HSE06 run on PbZrO3 (I4/m) finished: theoretical band gap = 3.4 eV